Simulation summary

According to r²SCAN, Sc4Rh3Au (#123) has a CIE L* of 72, an a* coordinate in CIELAB color space of 11, a b* (CIELAB color) of 18 and a C* (CIELAB color) of 21.
According to r²SCAN, ScAg3In (#63) has a CIE L* of 77, an a* coordinate in CIELAB color space of 4, a b* (CIELAB color) of 2 and a C* (CIELAB color) of 5.
According to r²SCAN, Pt2RhIn (#139) has a CIE L* of 81, an a* coordinate in CIELAB color space of 0.00, a b* (CIELAB color) of -1 and a C* (CIELAB color) of 1.
At the r²SCAN level, AgGa14Al (#123) shows a CIE L* of 97, an a* coordinate in CIELAB color space of 0.00, a b* (CIELAB color) of 0.00 and a C* (CIELAB color) of 0.00.
According to r²SCAN, Mg2Cu7Al12 (#174) has a CIE L* of 88, an a* coordinate in CIELAB color space of 2, a b* (CIELAB color) of -2 and a C* (CIELAB color) of 3.
At the r²SCAN level, Nb2V3B6 (#65) shows a CIE L* of 77, an a* coordinate in CIELAB color space of 0.00, a b* (CIELAB color) of 3 and a C* (CIELAB color) of 3.
At the r²SCAN+U level, Pa3PuO8 (#221) shows a CIE L* of 41, an a* coordinate in CIELAB color space of 3, a b* (CIELAB color) of 2 and a C* (CIELAB color) of 4.
According to r²SCAN, VRhIr4 (#65) has a CIE L* of 88, an a* coordinate in CIELAB color space of 0.00, a b* (CIELAB color) of -1 and a C* (CIELAB color) of 1.
According to r²SCAN, YPd7Ga2 (I4/mmm) has a CIE L* of 81, an a* coordinate in CIELAB color space of -2, a b* (CIELAB color) of 6 and a C* (CIELAB color) of 6.
At the r²SCAN level, Yb2BeSi3 (#69) shows a CIE L* of 72, an a* coordinate in CIELAB color space of -1, a b* (CIELAB color) of 0.00 and a C* (CIELAB color) of 1.
According to r²SCAN, BaPd3Pt2 (#191) has a CIE L* of 81, an a* coordinate in CIELAB color space of 2, a b* (CIELAB color) of 1 and a C* (CIELAB color) of 2.
According to r²SCAN, Ca5Au2Zn (I4/mcm) has a CIE L* of 89, an a* coordinate in CIELAB color space of -1, a b* (CIELAB color) of 1 and a C* (CIELAB color) of 2.
At the r²SCAN level, Mg5Pt6In (#71) shows a CIE L* of 81, an a* coordinate in CIELAB color space of 1, a b* (CIELAB color) of 1 and a C* (CIELAB color) of 2.
According to r²SCAN, AgSb2As (#99) has a CIE L* of 93, an a* coordinate in CIELAB color space of -3, a b* (CIELAB color) of 7 and a C* (CIELAB color) of 7.
At the r²SCAN level, Mn2O2Se (#139) shows a CIE L* of 84, an a* coordinate in CIELAB color space of 0.00, a b* (CIELAB color) of 10 and a C* (CIELAB color) of 10.
At the r²SCAN level, BaAgIn2Ga (I4mm) shows a CIE L* of 80, an a* coordinate in CIELAB color space of 3, a b* (CIELAB color) of 0.00 and a C* (CIELAB color) of 3.
According to r²SCAN, Ba3Rh7Si2 (#166) has a CIE L* of 77, an a* coordinate in CIELAB color space of 3, a b* (CIELAB color) of 5 and a C* (CIELAB color) of 5.
At the r²SCAN level, La2Cu7Al12 (P-3) shows a CIE L* of 85, an a* coordinate in CIELAB color space of -1, a b* (CIELAB color) of 1 and a C* (CIELAB color) of 1.
At the r²SCAN level, Ti2Fe3 (I4/mmm) shows a CIE L* of 76, an a* coordinate in CIELAB color space of 0.00, a b* (CIELAB color) of 0.00 and a C* (CIELAB color) of 1.
At the r²SCAN level, Pd2AgSn (#225) shows a CIE L* of 75, an a* coordinate in CIELAB color space of 1, a b* (CIELAB color) of 20 and a C* (CIELAB color) of 20.
At the r²SCAN+rVV10 level, Th5PSe4 (#139) shows a CIE L* of 80, an a* coordinate in CIELAB color space of 2, a b* (CIELAB color) of 44 and a C* (CIELAB color) of 44.
At the r²SCAN level, Zr4NbAu3 (#123) shows a CIE L* of 78, an a* coordinate in CIELAB color space of 1, a b* (CIELAB color) of 10 and a C* (CIELAB color) of 11.
At the r²SCAN level, TiCoGe (P-62m) shows a CIE L* of 79, an a* coordinate in CIELAB color space of 2, a b* (CIELAB color) of -1 and a C* (CIELAB color) of 2.
According to r²SCAN, Y2ZrIr3 (P63/mmc) has a CIE L* of 78, an a* coordinate in CIELAB color space of 1, a b* (CIELAB color) of 4 and a C* (CIELAB color) of 4.